First-principles data

We ran DFT (r2SCAN) on YHf2Ga9 (P4/mmm) and found that its width of the hyperbolic frequency range is 0.00 eV and its mean imaginary part of the interband dielectric function from 800 to 2500 nm is 50.
We ran r²SCAN+rVV10 on PbSe (110) on top of cubic C (110) and found that its minimum interfacial distance is 2.05 Å.
When ScIr2Al intermetallic (P4/mmm) is calculated with DFT (r2SCAN), the interband contribution to ε2 at 3 eV is 13 and the interband contribution to ε2 at 5 eV is 13.
We ran hybrid DFT (HSE06) on LiN8NdP4 (Pnma) (remark: 4f levels left out) and found that its theoretical direct band gap is 4.92 eV.
We ran DFT (r2SCAN) on the (021) surface of La3AuO (Pnma) and found that its E_vac − EF is 2.85 eV.
We ran DFT (r2SCAN) on CoZn7 intermetallic (Fm-3m) and found that its first-neighbor distance r(Co–Zn) is 2.66 Å and its smallest zinc–zinc separation d_min is 2.66 Å.
We ran DFT (PBEsol) on cesium strontium tin telluride (Cs2SrSnTe4) (I-42m) (remark: doubtful) and found that its mean high-frequency relative permittivity is 6.412 and its zero-frequency electronic refractive index (directional average) is 2.532.
When Al6C3N2 (R-3m) (for T = 600 K) is calculated with DFT (r2SCAN), the median free path ℓ of the phonons that carry heat is 16 nm, the median speed of heat-carrying phonons is 5.1 km/s and the median τph (heat carriers) is 3.4 ps.
We ran hybrid DFT (HSE06) on Ru2Co3Ni5Ag6 intermetallic (P1) and found that its mean density of states in a window of roughly ±0.4 eV centred on EF is 0.311 states/eV per atom, its spin polarization near the Fermi level is -24.28 % and its largest atomic spin magnetic moment is 2.233 μB.
We ran DFT (r2SCAN) on S2Sc3Se2 (C2/m) and found that its bulk modulus is 67 GPa.
We ran DFT (r2SCAN) on Mg2PdIn2 intermetallic (I41/amd) and found that its volume-specific absorption cross-section σ_abs/V of a small sphere in H₂O (400–700 nm) is 15 μm²/μm³ and its volume-specific absorption cross-section σ_abs/V of a small sphere in H₂O (700–1350 nm) is 2.7 μm²/μm³.
We ran DFT (r2SCAN) on Au2SiTe4Zn (I-42m) and found that its V/N is 29.4 Å³/atom.
When Sr5Pd2Ga intermetallic (I4/mcm) is calculated with DFT (r2SCAN), the reflectivity for light of wavelength 450 nm is 52 %, the reflectivity for light of wavelength 550 nm is 53 %, the reflectivity for light of wavelength 633 nm is 53 % and the reflectivity for light of wavelength 650 nm is 53 %.
When Bi2F4MgO2 (P21/c) is calculated with hybrid DFT (HSE06), the V/N is 13.2 Å³/atom.
We ran DFT (r2SCAN) on Sc6TiS8 (Fm-3m) and found that its stiffness matrix element C11 is 227 GPa, its stiffness matrix element C12 is 30.5 GPa and its stiffness matrix element C44 is 41.6 GPa.
When radium titanium tantalum oxide (Ra2TiTaO6) (I4/mmm) is calculated with r²SCAN+U, the convex hull distance ΔE_hull is 0.0 meV atom⁻¹, the crystallographic density Dx is 9.11 g/cm³ and the ΔEf with SOC is -3.286 eV atom⁻¹.